Simulation summary

Formula & Symmetry & System & Functional & Remark & Result & measured \\
\hline
triclinic C$_{10}$H$_{13}$NO & P1, no. 1 & - & r²SCAN+rVV10 & - & energy above hull 106 meV/atom; cohesive energy 4.79 eV/atom; density 1.26 g/cm³ & - \\
RbAu(SO4)2 & P-1 & - & r2SCAN & - & elastic constant (C45) -2.7 GPa; elastic constant (C46) -3.1 GPa; elastic constant (C56) 1.2 GPa & - \\
orthorhombic WSeTe & Pmmn, no. 59 & nanosheet, number of layers: 2 & HSE06 & - & surface electron affinity 3.61 eV & - \\
orthorhombic vanadium chromium phosphide (VCrP$_{2}$) & Pmc2$_{1}$, no. 26 & - & r2SCAN & - & energy of formation -0.74 eV per atom & - \\
IrAu2Zn5 & Fmmm & - & SCAN+rVV10 & - & density of states within about 0.4 eV of the Fermi level 0.258 states/eV per atom & - \\
hexagonal tungsten selenide (WSe$_{2}$) & P6$_{3}$/mmc, no. 194 & interstitial Ti (Ti$_\text{i}$) diffusion, bulk 2H, +2 charge state, unpaired electrons: 2 & HSE06 & r2SCAN's barrier changed by -0.13 eV from the smaller supercell to the larger, so it may not be converged in the cell's size & migration barrier (within the (0 0 1) plane) 0.99 eV & - \\
monoclinic intermetallic WTaPt$_{2}$ & C2/m, no. 12 & - & r2SCAN & - & lattice constant a 5.531 Å; lattice constant b 8.223 Å; lattice constant c 2.769 Å; density 19.91 g/cm³; mean distance to the nearest neighbour 2.766 Å; mean distance from Ta to its 12 nearest neighbours 2.814 Å & - \\
wurtzite BeO & - & Li$_\text{Be}$-B$_\text{Be}$ & HSE06 & B_Be–Li_Be(-6) can rearrange into a lower defect; some electrons of B_Be–Li_Be(-6) may be the host's own; B_Be–Li_Be(-6) may not be converged & net spin moment (charge -6) 0 μB & - \\
orthorhombic thallium cerium mercury selenide (TlCeHgSe$_{3}$) & Cmcm, no. 63 & - & r²SCAN+rVV10 & - & energy above hull 18 meV/atom; cohesive energy 3.71 eV/atom; density 7.48 g/cm³; formation energy with spin-orbit coupling -1.099 eV/atom & - \\
Sc6Co5Rh & Cmmm & - & r2SCAN & - & magnetisation 0.019 T; spin polarisation at Fermi level 12 % & - \\
cubic Sr$_{6}$Sn$_{2}$NS & Fm-3m, no. 225 & - & r²SCAN+rVV10 & - & net moment 0.00 μB per atom & - \\
ScInAl2N4 & P2/m & - & PBEsol on HSE06 bands with spin–orbit coupling & - & electron mobility at 300 K (mean over directions) 135.1 cm²/(V s); electron mobility at 300 K (in the strained plane, on average) 133.4 cm²/(V s); electron mobility at 300 K (normal to the strained plane) 138.4 cm²/(V s); hole mobility at 300 K (mean over directions) 86.66 cm²/(V s); hole mobility at 300 K (in the strained plane, on average) 49.47 cm²/(V s); hole mobility at 300 K (normal to the strained plane) 161.0 cm²/(V s) & - \\
tetragonal aluminum arsenide (AlAs) & P4$_{2}$/mnm, no. 136 & point defect Se$_\text{As}$, on 1 of 16 sublattice sites & HSE06 & - & computed widest gap near the Fermi level 1.937 eV; computed gap between filled and empty levels 0.000 eV & undoped AlAs (zincblende, F-43m): band gap 2.13 eV (300 K) \\
Pt3Al5Si & C2/c & - & r2SCAN & - & shear modulus 43.2 GPa; Young's modulus 118 GPa; Poisson ratio 0.37; density 8.20 g/cm³; hydrostatic bulk modulus 150 GPa; universal anisotropy index 0.21 & - \\
LaZnIn & P63mc & - & r²SCAN+SOC & - & density of states within about 0.4 eV of the Fermi level 0.252 states/eV per atom & - \\
Ta2MoOs & Fm-3m & on the lattice of Ta2MoFe & r2SCAN & - & mean distance to the nearest neighbour 2.713 Å; mean distance from the Os site to its 8 nearest neighbours 2.713 Å & - \\